{"formula": "CaAgIn4", "sg": "Cmcm", "xc": "r²SCAN", "G [GPa]": 20.4, "Young's modulus [GPa]": 54.1, "transverse contraction ratio": 0.32, "density [g cm⁻³]": 6.79, "bulk modulus (K) [GPa]": 51.3, "A^U": 0.61}
{"formula": "C₂H₆N₆", "sg": "P2₁/c", "xc": "r²SCAN+rVV10 shifted to the HSE06 gap", "zero-frequency electronic refractive index": 1.71, "ion-clamped dielectric constant": 2.91, "RI at 589 nm": 1.73, "static electronic birefringence": 0.208, "birefringence at 589 nm": 0.224, "Abbe number": 41}
{"formula": "Pb₂BaBr₆", "sg": "P3̄1m", "xc": "r²SCAN+rVV10", "ΔE_hull [meV atom⁻¹]": 76, "cohesive energy [eV per atom]": 3.40, "density [g cm⁻³]": 4.90, "DFT+SOC formation energy [eV per atom]": -1.415}
{"formula": "AgNi₃Al₄", "sg": "P4̄m2", "xc": "PBEsol", "density of states within about 0.2 eV of the Fermi energy [states/eV per atom]": 0.340}
{"formula": "ZrRuGa", "sg": "P-62m", "xc": "r²SCAN", "incompressibility [GPa]": 180}
{"formula": "Ca₄SSe₃", "sg": "P4/mmm", "xc": "r²SCAN", "min. optical phonon freq. at Γ (imag. as negative) [cm⁻¹]": 66.76, "κl,avg (300 K) [W/m-K]": 11.81, "phonon thermal conductivity κph in the plane normal to c at 300 K [W/m-K]": 13.15, "lattice thermal conductivity in the c direction at 300 K [W/m-K]": 9.133, "mean κ_lat of the monoisotopic crystal at T = 300 K [W/m-K]": 12.55}
{"formula": "P21/m V2O5(001) on Pnnm FeAs2(001)", "xc": "r²SCAN+rVV10 with HSE06 band edges", "valence band step from FeAs₂ to V₂O₅ [eV]": -1.82, "conduction band step from FeAs₂ to V₂O₅ [eV]": -0.311}
{"formula": "Mn₂LaSi₂", "sg": "I4/mmm", "xc": "PBEsol", "room-temperature resistivity [micro-ohm cm]": 270}
{"formula": "MoWO₆", "sg": "Pc", "xc": "r²SCAN", "energy of the self-trapped electron level below the conduction band edge [eV]": 0.92, "electron self-trapping energy [eV]": 0.19}
{"formula": "AsS₂", "sg": "C2", "xc": "r²SCAN+rVV10", "electron effective mass [m_0]": 1.20}
{"formula": "MgCo₂P₂O₈F₂", "sg": "P1̄", "xc": "r²SCAN+U", "Néel temperature TN [K]": 85, "magnetic transition temperature (MFA) [K]": 119, "Weiss temperature θW [K]": -121, "bandwidth of spin-wave excitations [meV]": 17, "maximum magnon velocity v_max [km/s]": 8.2, "lowest magnon velocity [km/s]": 4.4}
{"formula": "SrBiMn2O6", "sg": "I4mm", "xc": "r²SCAN+U", "normalized volume derivative of the magnetic moment, (V/M)(dM/dV)": 0.46, "bulk modulus (K) [GPa]": 147}
{"formula": "cubic Xe(111) covered by cubic MgS(100)", "xc": "r²SCAN+rVV10 with HSE06 band edges", "valence band step from Xe to MgS [eV]": 2.29, "conduction band step from Xe to MgS [eV]": -0.843}
{"formula": "defect chalcopyrite In₂ZnTe₄", "case": "p-type carriers", "xc": "r²SCAN with spin–orbit coupling", "thermopower at 900 K for a doping level of 1e+18 cm⁻³ [μV/K]": 625, "thermopower at 900 K for a doping level of 1e+19 cm⁻³ [μV/K]": 432, "thermopower at 900 K for a doping level of 1e+20 cm⁻³ [μV/K]": 243, "thermopower at 900 K for a doping level of 1e+21 cm⁻³ [μV/K]": 96}
{"formula": "ScCrTeO6", "sg": "P-31c", "xc": "r²SCAN+U", "Weiss temperature θW [K]": -37}
{"formula": "URbCs₂F₈", "sg": "I4̄m2", "xc": "r²SCAN+U shifted to the HSE06 gap", "lowest photon energy with direct absorption coefficient α_dir ≥ 1 μm⁻¹ [eV]": 5.67, "computed absorption onset energy minus bandgap [eV]": 2.28, "lowest photon energy with direct absorption coefficient α_dir ≥ 10 μm⁻¹ [eV]": 5.72, "optical absorption coefficient for vertical transitions at a wavelength of 589 nm [per μm]": 0.00, "theoretical maximum power conversion efficiency of a 0.5 μm thick solar cell from direct absorption [%]": 0.1}
{"formula": "SnRuMg", "sg": "Pmmm", "xc": "r²SCAN", "remark": "without LO-TO splitting", "highest phonon wavenumber at q = 0 (without LO–TO splitting) [cm⁻¹]": 294}
{"formula": "ZrHf₃ScC₂N₃", "sg": "Cmmm", "xc": "r²SCAN", "total magnetic moment per atom [μB per atom]": 0.0}
{"formula": "cubic CdTe", "case": "sodium at the cadmium position complexed with sodium at the cadmium position", "xc": "HSE06", "remark": "shallow levels aren't counted", "q_min (most negative stable charge) [e]": -2}
{"formula": "RuInO₃", "sg": "P1̄", "case": "no spin", "xc": "r²SCAN", "computed smallest direct gap [eV]": 0.36}
{"formula": "ScNb5Ru6", "sg": "P2/m", "xc": "r²SCAN", "resistivity × MFP, worst axis [×10⁻¹⁶ Ω m²]": 14.6}
{"formula": "β-CrAsO₄", "xc": "r²SCAN+U", "remark": "without LO-TO splitting", "highest phonon wavenumber at q = 0 (without LO–TO splitting) [cm⁻¹]": 917}
{"formula": "NdGa3(BO3)4", "sg": "R32", "case": "interstitial H, in the growth that favours it most", "xc": "r²SCAN with HSE06 band edges", "E_form (EF at midgap) [eV]": 1.28}
{"formula": "FeNb₂B₂", "sg": "Cmmm", "xc": "r²SCAN", "total magnetic moment per atom [μB per atom]": 0.4}
{"formula": "GaLa₂Se", "sg": "R3̄m", "xc": "MACE-MPA-0 (machine-learned potential)", "stiffness matrix element C44 [GPa]": 39.74, "polycrystalline Poisson's ratio ν (Hill average)": 0.323, "longitudinal sound velocity vl (polycrystalline) [km/s]": 3.764, "polycrystalline transverse sound velocity [km/s]": 1.924, "Debye temperature (elastic) [K]": 206.8}
{"formula": "Ni₃MnGe₂", "sg": "P6₃/mmc", "xc": "r²SCAN", "total magnetic moment per atom [μB per atom]": 0.0}
{"formula": "NiPt₂Lu", "sg": "P4/mmm", "xc": "r²SCAN", "V/N [Å³/atom]": 16}
{"formula": "RaNbO3", "sg": "Pm-3m", "xc": "r²SCAN", "minimum plasma energy over polarizations [eV]": 4.55, "plasma frequency anisotropy ωp,mid/ωp,max along the principal axes": 1, "solar absorptivity of a planar surface [%]": 40, "luminous transmittance in daylight (10 nm film) [%]": 98, "−ε′/ε″ (633 nm)": 2.55, "optical reflectivity at a wavelength of 633 nm [%]": 69}
{"formula": "SnHgAgCuTe₄", "sg": "I4̄", "case": "+2.25% biaxial strain in the (001) plane", "xc": "SevenNet-0 (machine-learned potential)", "strain energy Es [meV atom⁻¹]": 4.796, "average in-plane stress (tensile positive) [GPa]": 1.036}
{"formula": "Cs2Tm2HfTe6", "sg": "C2/m", "xc": "r²SCAN+rVV10", "energy separation between the two highest valence bands [eV]": 0.00}
{"formula": "Mg5InBi4", "sg": "C2/m", "xc": "r²SCAN+rVV10", "free-carrier plasma energy without interband screening [eV]": 2.59, "minimum Drude plasma frequency over polarization directions [eV]": 1.00, "lowest bulk plasmon energy [eV]": 12.47, "total solar absorptance of an opaque surface [%]": 52, "VLT (10 nm film) [%]": 17, "spectral extent of optical hyperbolicity [eV]": 0.41}
{"formula": "VNi₂ on top of CdSe(101̄0)", "xc": "r²SCAN", "interfacial energy σ [J m-2]": 1.05}